DFT results

r2SCAN run on CaMg₂ZnF₈ (space group Cmmm), evaluated at temperature T = 300 K finished: cubic forces at classical thermal displacements percent of harmonic = 21, four phonon percent of heat carrying phonons scattering = 14, tunnelling percent of conductivity = 10
r2SCAN run on L21 Fe₂TiGe, evaluated at temperature T = 600 K finished: cubic forces at classical thermal displacements percent of harmonic = 14, four phonon percent of heat carrying phonons scattering = 18, tunnelling percent of conductivity = 1
r2SCAN run on Mn₂CoGa (space group Imm2), evaluated at temperature T = 600 K finished: cubic forces at classical thermal displacements percent of harmonic = 20, four phonon percent of heat carrying phonons scattering = 16, tunnelling percent of conductivity = 4
r2SCAN run on Sn2OF5 (space group C2/m), at 300 K finished: cubic forces at classical thermal displacements percent of harmonic = 18, four phonon percent of heat carrying phonons scattering = 25, tunnelling percent of conductivity = 30